HSE06 hybrid DFT predicts that O vacancy in BiGaO3 [Pcca] (site 4c at 0 0.36 0.25) (remark: further charges may be stable; The perfect crystal gains by a distortion that a defect or a carrier set off in another calculation, so it is probably unstable at 0 K, and these numbers are for the undistorted form) has a transition level above valence band (+2/0) of 2.85 eV and a transition level below conduction band (+2/0) of 0.26 eV.
HSE06 hybrid DFT gives N at the Se position (N_Se) in SiSeS [Cmmm] (remark: further charges may be stable) a transition level above valence band (0/-1) of 0.67 eV and a transition level below conduction band (0/-1) of 2.37 eV.
r2SCAN with HSE06 band edges gives a Mg vacancy (V_Mg) in CaMgSe2 [R-3m] a transition level above valence band (-1/-2) of 0.57 eV and a transition level below conduction band (-1/-2) of 2.79 eV.
HSE06 hybrid DFT gives I at the Te position (I_Te) in BiSiTe3 [R-3] (remark: further charges may be stable) a transition level above valence band (+1/-1) of 1.17 eV and a transition level below conduction band (+1/-1) of 0.07 eV.
HSE06 hybrid DFT predicts that a Tm vacancy (V_Tm) in RbTmP4O12 [P2_1/c] (remark: further charges may be stable; 4f levels left out) has a transition level above valence band (-1/-2) of 2.41 eV, a transition level below conduction band (-1/-2) of 5.17 eV, a transition level above valence band (-2/-3) of 2.62 eV and a transition level below conduction band (-2/-3) of 4.96 eV.
r2SCAN with HSE06 band edges gives Ge vacancy in AuGeAs [C2] (remark: further charges may be stable) a transition level above valence band (0/-1) of 0.40 eV and a transition level below conduction band (0/-1) of 0.05 eV.
r2SCAN+rVV10 with HSE06 band edges predicts that Tb on Th's site in BaThBr6 [Pmma] (remark: further charges may be stable; 4f levels left out) has a transition level above valence band (0/-1) of 0.97 eV and a transition level below conduction band (0/-1) of 3.02 eV.
HSE06 hybrid DFT predicts that the Ge–F complex (Ge_Si–F_i) in Si (elemental silicon) has a transition level above valence band (+1/-1) of 0.77 eV and a transition level below conduction band (+1/-1) of 0.37 eV.
r2SCAN+rVV10 with HSE06 band edges predicts that N at the S position (N_S) in CdZn4Te4S [Imm2] has a transition level above valence band (0/-1) of 0.05 eV and a transition level below conduction band (0/-1) of 1.97 eV.
HSE06 hybrid DFT predicts that Br on Se's site in Sc2TeSe2 [Immm] has a transition level above valence band (+1/0) of 1.32 eV and a transition level below conduction band (+1/0) of 0.02 eV.
r2SCAN with HSE06 band edges predicts that a Ga vacancy (V_Ga) in CdGaPS [R3m] has a transition level above valence band (+3/+1) of 0.53 eV, a transition level below conduction band (+3/+1) of 1.60 eV, a transition level above valence band (+1/-2) of 1.25 eV, a transition level below conduction band (+1/-2) of 0.88 eV, a transition level above valence band (-2/-3) of 1.60 eV and a transition level below conduction band (-2/-3) of 0.53 eV.
HSE06 hybrid DFT predicts that Te on the Al site (Te_Al) in ScAlTeO6 [P-31c] has a transition level above valence band (+3/+1) of 2.68 eV and a transition level below conduction band (+3/+1) of 2.61 eV.